DFT results

We ran r2SCAN on Ga$_{7}$MoSi$_{8}$O$_{28}$ (P1, No. 1) and found that its unit-cell volume (Z = 1) is 483.1 Å³ and its volume per atom is 10.98 Å³.
We ran rev-vdW-DF2 on AlSe$_{2}$ (P6$_{3}$/mmc, No. 194) and found that its unit-cell volume (6 atoms) is 127.2 Å³.